Simulation summary

PdNi3Ti2ZrAs4 (Pm, #6) was studied in r²SCAN, where its bulk modulus B0 equals 146 GPa.

Within r²SCAN, Sr5InAl8 intermetallic (R-3m, #166) is found to have a bulk modulus B0 of 45 GPa.

Within r²SCAN+rVV10, ordered GaSb0.25As0.75 (P-43m, #215) is found to have a bulk modulus B0 of 69 GPa.

Li4Sm3Ge4 (Immm) was studied in r²SCAN, where its bulk modulus B0 equals 63 GPa.

Within SevenNet-0 (machine-learned potential), NiPtPb2 intermetallic (P-3m1, #164) is found to have a bulk modulus B0 of 91 GPa.

Within r²SCAN, Na3Ga3Te2O12 (Ia-3d) is found to have a bulk modulus B0 of 114 GPa.

V2Pd intermetallic (Cmmm, #65) was studied in PET-OMAD-S (machine-learned potential), where its bulk modulus B0 equals 196 GPa.

Within r²SCAN, Co5Ir intermetallic (Cmmm, #65) is found to have a bulk modulus B0 of 210 GPa.

InCa2SbO6 (R3, #146) was studied in r²SCAN, where its bulk modulus B0 equals 148 GPa.

BaAgAu4In2 intermetallic (R-3m, #166) was studied in r²SCAN, where its bulk modulus B0 equals 66 GPa.

strontium calcium silicide (SrCaSi) (P4/nmm, #129) was studied in r²SCAN, where its bulk modulus B0 equals 35 GPa.

Within r²SCAN, SrMgPt (P4/nmm) is found to have a bulk modulus B0 of 52 GPa.

TaMnAl2 intermetallic (P4/mmm, #123) (lattice parameters set to VMnAl2 values) was studied in PET-OMat-S (machine-learned potential), where its bulk modulus B0 equals 174 GPa.

MgCN2 (P63/mmc) was studied in r²SCAN+rVV10, where its bulk modulus B0 equals 109 GPa.

scandium gallium telluride (Sc4GaTe3) (P2/c, #13) was studied in r²SCAN+rVV10, where its bulk modulus B0 equals 67 GPa.

lead copper tin telluride (Pb24CuSn7Te32) (R3m, #160) was studied in r²SCAN+rVV10, where its bulk modulus B0 equals 38 GPa.

Within PBEsol, ScCoPdIn intermetallic (F-43m, #216) is found to have a bulk modulus B0 of 134 GPa.

Within r²SCAN, AlLi4SbO6 (C2, #5) is found to have a bulk modulus B0 of 114 GPa.

Within PET-OMAD-S+D3(BJ) (machine-learned potential), LuY3S4Te2 (P-1, #2) (P-1 configuration, 43% heteroatomic pairs) is found to have a bulk modulus B0 of 47 GPa.

NaZr3N4 (R-3m) was studied in r²SCAN, where its bulk modulus B0 equals 157 GPa.

Within r²SCAN, Er2Mo3O10(SeO3)2·H2O (P21/m) is found to have a bulk modulus B0 of 80 GPa.

Within PET-OMat-S (machine-learned potential), thallium barium lead telluride (Tl2BaPb2Te4) (C2/m, #12) is found to have a bulk modulus B0 of 17 GPa.

Hf2PdAl3 intermetallic (P63/mmc, #194) was studied in r²SCAN, where its bulk modulus B0 equals 140 GPa.

Within r²SCAN, CuAlGe (F-43m) is found to have a bulk modulus B0 of 102 GPa.

Within PBEsol, Nb4B2SnTe (P-6m2) is found to have a bulk modulus B0 of 161 GPa.

Sr2Mg3Al intermetallic (R-3m, #166) was studied in r²SCAN, where its bulk modulus B0 equals 32 GPa.

Al2InPAs2 (I-4m2, #119) was studied in GFN1-xTB (tight binding), where its bulk modulus B0 equals 65 GPa.

Ba9Sn3N2 (P-3m1) was studied in r²SCAN, where its bulk modulus B0 equals 25 GPa.

PbCu2Se2Te (Imm2, #44) was studied in PET-OMat-S (machine-learned potential), where its bulk modulus B0 equals 48 GPa.

barium zinc tin antimonide (BaZnSnSb2) (Cmc21, #36) was studied in r²SCAN+rVV10, where its bulk modulus B0 equals 37 GPa.

copper indium manganese selenide (Cu2InMnSe4) (I-42m, #121) was studied in PET-OMat-S (machine-learned potential), where its bulk modulus B0 equals 56 GPa.

Al2GaIr2NiZr3 (Amm2, #38) was studied in r²SCAN, where its bulk modulus B0 equals 168 GPa.